Compound & Symmetry & Case & Functional & Result & observed \\
\hline
La$_2$Os$_2$I & P-6m2, no. 187 & face: (0 0 1) & r2SCAN & area fraction of {0001} facets in the Wulff shape 43 % & - \\
NaCl-type MgSe & - & Sb-on-Se substitution (Sb$_{\mathrm{Se}}$), 1 in 16 & r2SCAN & calculated largest gap near E$_F$ 1.697 eV; calculated energy gap between occupied and unoccupied states 0.000 eV & undoped MgSe (zinc blende, F-43m): band gap 4.05 eV (300 K) \\
fluorite-type BaCl$_2$ & - & - & PBEsol & crystal density 3.638 g/cc; mean nearest-neighbor separation 3.137 angstrom; a-axis length 7.244 angstrom; ⟨d$_{NN}$⟩ (Ba site, 8-fold coordination) 3.137 angstrom & a = 7.34 Å (fluorite); BaCl2 (α, Pnma): density 3.856 g/cm³ \\
CsCd$_3$ScS$_5$ & R3m, no. 160 & - & HISS & calculated E$_g$ (HISS) 3.13 eV; calculated E$_g$^dir − E$_g$ (HISS) 0.00 eV & - \\